We ran HSE06+D3 on trigonal MgMo2(OH)Te4Cl (#156) and found that its volume of the conventional unit cell is 192.0 Å³ and its number of atoms in the cell is 10.

When trigonal ordered Cd0.5Zn0.5Se (#156) is calculated with PBEsol, the unit cell volume is 100.9 Å³ and the number of atoms in the cell is 4.